DFT-PBEsol run on WRu3 [P4/mmm] finished: intrinsic resistivity at 300 K = 16.4 μΩ-cm
HSE06+D3(BJ) run on V2TiMoS8 [Pmm2] finished: calculated E_gap = 0.00 eV
DFT-r2SCAN run on CaCrN2 [Fdd2] finished: average volume per atom = 12.9 Å³/atom
r2SCAN with spin–orbit coupling run on PdPtS2 [Pmmm], electrons (remark: The undoped crystal's own electrons and holes change the coefficient by 10 μV/K or more up to 10¹⁹ per cm³ at 300 K, up to 10²⁰ at 600 K and up to 10²⁰ at 900 K, and the second set's often at heavier doping and lower temperature too. Those values, of which some even have their sign reversed, hang on the gap, and on giving electrons and holes the same relaxation time. r2SCAN usually makes a gap too narrow. HSE06 gives these bands a gap of 0.96 eV) finished: thermopower at 900 K for a doping level of 1e+18 cm⁻³ = 2 μV K⁻¹, thermopower at 900 K for a doping level of 1e+19 cm⁻³ = -15 μV K⁻¹, thermopower at 900 K for a doping level of 1e+20 cm⁻³ = -132 μV K⁻¹, thermopower at 900 K for a doping level of 1e+21 cm⁻³ = -101 μV K⁻¹
a dielectric-dependent hybrid with spin–orbit coupling run on PbSn0.5Zr0.5O3/Ca0.5Pb0.5Zr0.5Hf0.5O3 interface on a (001) Ba0.5Ca0.5Zr0.75Ti0.25O3 substrate (remark: this method failed a lab check: barrier for electrons) finished: conduction band offset E_c(second layer) − E_c(first layer) = 1.735 eV
GFN1-xTB (tight binding) run on SnGe5 [P3m1], P = 1.5 GPa finished: lowest zone-centre optic mode frequency (negative when imaginary) = 34.15 1/cm
DFT-r2SCAN run on Pd12Au6Al [R-3] finished: nearest-neighbour Pd–Al distance = 2.74 Å, NN Pd–Pd separation = 2.74 Å, nearest-neighbour Pd–Au distance = 2.79 Å
DFT (LDA) run on C10H8BrP3O2 [P21/m] finished: calculated E_gap = 2.24 eV
r2SCAN+rVV10 with HSE06 band edges run on P63/mmc Ti(0001) on C2/m MnPS3(001) (remark: this method failed a lab check: a barrier's change between two metals on one substrate) finished: Schottky barrier Φ_n = 1.34 eV, Schottky barrier Φ_p = 1.65 eV
PBEsol+DMFT at 600 K with a fixed double counting, paramagnetic run on Hf6Fe16Si7 [Fm-3m] finished: DMFT gap in the paramagnetic phase = 0.0 eV, correlation-induced mass enhancement calculated with DMFT = 1.71, DMFT electronic specific heat coefficient per formula unit = 133.7 mJ/(mol K²), largest single-axis instantaneous local moment from dynamical mean-field theory = 1.90 μ_B, DMFT persistent local moment = 0.73 μ_B
DFT-r2SCAN run on Na4Ga3Ge3O12(BH4) [P-43n], for T = 300 K finished: median phonon group velocity (heat-carrying modes) = 2.4 km/s
DFT-r2SCAN run on Rb2NaNpO4 [P2/m] finished: magnetic moment per atom = 0.25 Bohr magnetons per atom
DFT-r2SCAN run on Heusler LiNi2Ge finished: minimum site-exchange energy of two unlike atoms = 0.32 eV
r2SCAN+rVV10 run on Mo2SBr2 [Cmcm] finished: hole effective mass along the c axis = 0.26 m_e, b-axis hole effective mass = 1.5 m_e
r2SCAN with HSE06 band edges run on Cu2CdGeSe2S2 [Fmm2], v_Cu finished: ε(0/-) − E_v = 0.05 eV, E_c − ε(0/-) = 1.17 eV
r2SCAN+rVV10 run on BiSb7Te12 [C2/m], self-trapped electron polaron (remark: no self-trapped carrier was found) finished: self-trapping energy E_ST = 0.00 eV